Computed values

We ran r2SCAN on TiRhPtIn (space group I-4m2) (on the lattice of ScRhPtIn) and found that its average nearest-neighbour interatomic distance is 2.815 Å and its average Ti-site bond length (12 nearest neighbors) is 2.892 Å.
When the (0001) surface of Hf6In2N (space group P-3m1) (5.1 Å film) is calculated with r2SCAN, the average nearest-neighbour interatomic distance is 2.397 Å, the slab thickness between the outermost nuclei is 2.709 Å and the min. internuclear distance is 2.183 Å.